Computed values

MgNb2Ru3 [P4/mmm] / DFT-r2SCAN / energy of formation: -0.36 eV per atom
VWO₄ [Pna2₁] / r2SCAN+U / energy of formation: -2.28 eV per atom
ZnTa2N4 [P212121] / DFT-r2SCAN / energy of formation: -1.00 eV per atom
Ca₂InSbN₄ [Pmn2₁] / DFT-r2SCAN / energy of formation: -0.49 eV per atom